DFT results

When monoclinic AlNbO4 is calculated with r2SCANh, the cell volume is 279.8 Å³ and the number of atoms in the cell is 24. We ran rev-vdW-DF2 on SiI3 in C2/m and found that its cell volume (16 atoms) is 655.1 Å³.